Computed values

TM run on CaZn2Ga (R-3m) finished: conventional cell volume (hexagonal axes, 12 atoms) = 240.2 Å³
hybrid DFT (HSE06) run on BaCoO2 (P3121) finished: conventional cell volume = 201.1 Å³, number of atoms in the cell = 12
r²SCAN+rVV10 run on Ga2Sn2O5 (Pbcn) finished: conventional cell volume = 499.3 Å³, number of formula units Z = 4
DFT (PBEsol) run on orthorhombic SrSO (Imm2, #44) finished: conventional cell volume = 122.5 Å³, number of atoms in the cell = 6